First-principles data

compound  space group  method  remark  result
Mg₄YSc₃Ir₂  Amm2  DFT (r2SCAN)  -  cell volume V 431.7 Å³; number of formula units Z 2
beta-SrGeP₂O₈  -  DFT (PBEsol)  -  cell volume V (24 atoms) 293.0 Å³
K₂(O₂)Cl  I4/mmm  DFT (r2SCAN)  -  cell volume V (Z = 2) 204.1 Å³
TaNb₂VO₁₀  Pm  PET-OMat-S+D3(BJ) (machine-learned potential)  -  cell volume V 193.8 Å³; number of atoms in the cell 14
HfZr  P6̄m2  SevenNet-l3i5 (machine-learned potential)  -  cell volume V 46.04 Å³; number of formula units Z 1; volume per atom 23.02 Å³
alpha-Y₂TiO₅  -  r2SCANh  -  cell volume V 426.2 Å³; number of atoms in the cell 32
HfP₂S₆  Fdd2  DFT (r2SCAN)  -  cell volume V 1992 Å³; number of atoms in the cell 72
Mg4PbSi  R3m  DFT (PBEsol)  -  cell volume V (hexagonal axes) 418.7 Å³; number of formula units Z 3; volume per atom 23.26 Å³
CaY₆ZrON₇  P4/mmm  r2SCAN+rVV10  -  cell volume V (Z = 1) 225.3 Å³; volume per atom 14.08 Å³
GaAu2Cu9  P-3m1  optPBE-vdW  -  cell volume V (Z = 1) 162.2 Å³; volume per atom 13.52 Å³
Ga₄Si₂TeSe  I4̄  DFT (PBEsol)  -  cell volume V 392.8 Å³; number of atoms in the cell 16
HHgOF  Pmn2₁  DFT (PBEsol)  -  cell volume V (8 atoms) 98.90 Å³
Ru₂CuAl  P2/m  OFR2  -  cell volume V (4 atoms) 52.56 Å³; volume per atom 13.14 Å³
SrRh2O6  P-31m  MACE-MPA-0 (machine-learned potential)  -  cell volume V (Z = 1) 129.4 Å³
LaCo  R-3m  DFT (r2SCAN)  -  cell volume V (hexagonal axes) 309.0 Å³; number of formula units Z 6; volume per atom 25.75 Å³
Ni₂Fe₃  Immm  DFT (r2SCAN)  doubtful: it relaxed to a cell whose proportions differ from the given one's by over 8%  cell volume V 114.3 Å³; number of formula units Z 2
Ca₂FeNbO₆  R3  PBE+U  -  cell volume V (hexagonal axes) 388.5 Å³; number of formula units Z 3
Ba₈Rh₃S  R3̄m  r2SCAN+rVV10  -  cell volume V (hexagonal axes, Z = 3) 1544 Å³
RbRa₂SbBr₂  P3̄m1  r2SCAN+rVV10  -  cell volume V 262.1 Å³; number of atoms in the cell 6
CsRb₃Se₁₂  P1  DFT (PBEsol)  doubtful: it relaxed to a cell whose proportions differ from the given one's by over 8%  cell volume V 506.8 Å³; number of formula units Z 1
SnGe13Si2  P3m1  PET-OMAD-S (machine-learned potential)  -  cell volume V 368.6 Å³; number of atoms in the cell 16; volume per atom 23.04 Å³
LiNO₃  R3̄c  HSE06+D3  -  cell volume V (hexagonal axes, 30 atoms) 279.9 Å³
Ca4Zn3  R-3m  DFT (r2SCAN)  -  cell volume V (hexagonal axes, 21 atoms) 582.8 Å³
Ti₂VSi₆  C222  DFT (PBEsol)  -  cell volume V 239.9 Å³; number of atoms in the cell 18